Computed values

We ran r2SCAN on SnTa₃V₈ (#156) and found that its average Ta Bader charge is 0.24 e, its average V Bader charge is -0.01 e and its average Sn Bader charge is -0.65 e.
We ran r2SCAN on Ag₅Ca₆ (#71) and found that its average Ca Bader charge is 1.30 e and its average Ag Bader charge is -1.56 e.
We ran r2SCAN on LaIrO3 (Pnma) and found that its average La Bader charge is 2.15 e, its average Ir Bader charge is 1.37 e and its average O Bader charge is -1.17 e.
When Ni₉Sb₂Zr (#123) is calculated with r2SCAN, the average Zr Bader charge is 1.58 e, the average Ni Bader charge is -0.24 e and the average Sb Bader charge is 0.28 e.
We ran r2SCAN+rVV10 on As₂BK₂Rb (#15) and found that its average Rb Bader charge is 0.76 e, its average K Bader charge is 0.78 e, its average B Bader charge is -0.31 e and its average As Bader charge is -1.01 e.
We ran r2SCAN on AuGa₂Rh₃ (#123) and found that its average Rh Bader charge is -0.41 e, its average Au Bader charge is -0.20 e and its average Ga Bader charge is 0.71 e.
We ran r2SCAN+rVV10 on Ba2YMg2Bi4 (C2/m) and found that its average Ba Bader charge is 1.28 e, its average Y Bader charge is 1.68 e, its average Mg Bader charge is 1.49 e and its average Bi Bader charge is -1.81 e.
We ran r2SCAN+rVV10 on Cl₅PbRb₃ (#62) and found that its average Rb Bader charge is 0.86 e, its average Pb Bader charge is 1.31 e and its average Cl Bader charge is -0.77 e.